DFT results

CsEu2F8 (space group Cmmm, orthorhombic) by HSE06 -> calculated band gap E_g 0.0 eV
CuMn2Rh (space group Pmm2, orthorhombic) by r2SCAN -> nearest-neighbour Mn–Rh distance 2.58 Å, nearest-neighbour Mn–Cu distance 2.59 Å
CdMg6O8Zn (space group P4/mmm, tetragonal), N_O center, site 2f at 0 0.5 0, in the growth that favours it most by r2SCAN with HSE06 band edges -> formation energy (E_F = E_g/2) 2.90 eV
Sb16Se3 (space group R-3m, rhombohedral), (10-119) surface plane, Sb16Se3-terminated, with Sb16Se3 beneath by r2SCAN+rVV10 -> workfunction 4.3 eV
AgGa2YZn (space group I-4m2, tetragonal) by r2SCAN -> CIELAB lightness L* 75, CIELAB a* 1, CIELAB b* 3, C*_ab 3
C10H16CdN6NiO2 (space group C2/c, monoclinic) by r2SCAN+rVV10 -> B/G 3.17, longitudinal speed of sound 3.63 km s⁻¹, transverse speed of sound 1.71 km s⁻¹, Debye-averaged speed of sound 1.93 km s⁻¹, Debye characteristic temperature 264 K, κ_min 0.83 W/(m·K)
PtAl3 (space group Cmcm), (041) surface by r2SCAN -> workfunction 4.1 eV
ScZn3 (space group Fm-3m, cubic) by r2SCAN -> R(450 nm) 47 %, R(550 nm) 47 %, R(633 nm) 54 %, R(650 nm) 54 %
MnHfF6 (space group Fm-3m) by r2SCAN+U -> nearest-neighbour Hf–F distance 2.00 Å, nearest-neighbour Mn–F distance 2.11 Å
Ba2CuIr (space group R3m, rhombohedral) by r2SCAN (remark: doubtful) -> Fermi velocity averaged over the Fermi surface 2.715 10⁵ m/s
Tl3ZrSb3S8 (space group R-3m) by r2SCAN+rVV10 (remark: has imaginary modes; without LO-TO splitting) -> highest Γ-point phonon frequency 294 cm⁻¹
HfO3Rb2 (space group Cmcm, orthorhombic) by HSE06+D3 -> calculated band gap E_g 5.2 eV
CaCl3H4N (space group Pmc2_1, orthorhombic) by r2SCAN -> B/G 2.06, longitudinal speed of sound 4.98 km s⁻¹, transverse speed of sound 2.70 km s⁻¹, Debye-averaged speed of sound 3.02 km s⁻¹, Debye characteristic temperature 353 K, κ_min 0.89 W/(m·K)
Li2O6PaW (space group P-1, triclinic) by r2SCAN -> magnetization 0.099 T, Fermi-level spin polarization 100 %
AgF6GeNa (space group P-31c, trigonal) by r2SCAN -> effective mass of holes in the a–b plane 7.7 m0, m_h* along c 6.0 m0
CuIn0.25B0.75Se2 (space group I-42d, tetragonal), random-alloy phase by HSE06 -> calculated electronic band gap E_g with SOC included 2.08 eV